Simulation summary

formula	space group	system	theory	result
triclinic CaGd4O7 (calcium gadolinium oxide)	P-1	-	DFT-r2SCAN	stiffness coefficient c45 -0.1 GPa; stiffness coefficient c46 -0.4 GPa; stiffness coefficient c56 -9.8 GPa
2H-WTe2	-	N replacing Te, in the growth that favours it most	r2SCAN+rVV10 with HSE06 band edges	formation energy (charge 0, Fermi level at VBM) 1.55 eV; formation energy (charge -1, Fermi level at VBM) 2.02 eV
triclinic C28H24CoN6O8	P-1	-	r2SCAN+rVV10	electron effective mass 21.00 mₑ
CsNaTiSe3	Cmcm	-	r2SCAN+SOC	band gap E_g including spin-orbit coupling (r2SCAN) 1.21 eV